DFT results

Q: What does MS0 give for CoFe2Mn (P4/mmm) (remark: other calculations of this phase find no net moment)?
A: The total spin moment is 7.33 μB/formula unit.

Q: What does DFT (r2SCAN) give for Hf2Ni (I4/mcm)?
A: The net magnetic moment is 0.00 μB per formula unit.

Task: estimate the r2SCAN+rVV10 result for ClHoO (P4/ncc) (remark: 4f moments left out).
Answer: net moment per formula unit 0.00 μB

Task: estimate the DFT (r2SCAN) result for LuIn2Al (P4/mmm).
Answer: net magnetic moment 0.00 μB per formula unit